Q: What does MACE-MPA-0 (machine-learned potential) give for AlRu₂Ta₃ in #123?
A: The bulk modulus is 188 GPa.

Q: What does SevenNet-l3i5 (machine-learned potential) give for BaSrRu2O6 in Imm2 (+1% biaxial strain in the (001) plane)?
A: The energy relative to the unstrained cell is 1.973 meV/atom and the mean in-plane stress, positive in tension is 2.414 GPa.